According to PET-OMAD-S (machine-learned potential), ReB2-type RuB2 (P63/mmc) (-1% uniaxial strain along [0001]) has a lowest optical-branch frequency at the BZ center (negative for an imaginary mode) of 183.9 cm^-1. At the PET-OMat-S (machine-learned potential) level, monoclinic Fe2Pt3Ni (C2/m, no. 12) shows a lowest optical-branch frequency at the BZ center (negative for an imaginary mode) of 87.00 cm^-1. According to rVV10, rhombohedral Bi2Te3 (R-3m) (at 3 GPa) has a lowest optical-branch frequency at the BZ center (negative for an imaginary mode) of 44.54 cm^-1, a mean κ_lat (T = 300 K) of 2.780 W/m-K, a lattice thermal conductivity κ_⊥ (normal to c) at 300 K of 2.877 W/m-K, a κ_ph ∥ c at 300 K of 2.585 W/m-K and a mean phonon thermal conductivity κ_ph at 300 K, excluding phonon-isotope scattering of 2.805 W/m-K. In experiments on Bi2Te3 (R-3m), the thermal conductivity is 2 W/(m K) (single crystal, 2.3e+19 carriers per cm³, in the basal plane, 300 K, n-type). In experiments on Bi2Te3 (R-3m) at ambient pressure, the thermal conductivity is 1.6 W/(m K) (298 K, lattice part). In experiments on Bi2Te3 (rhombohedral, R-3m) at ambient pressure, the thermal conductivity is 0.7 W/(m K) (along c, approximate value). According to MACE-MPA-0 (machine-learned potential), orthorhombic Nb2Pd2LiAg (Amm2, no. 38) (at the lattice parameters of Zr2Pd2LiAg) has a lowest optical-branch frequency at the BZ center (negative for an imaginary mode) of -69.33 cm^-1.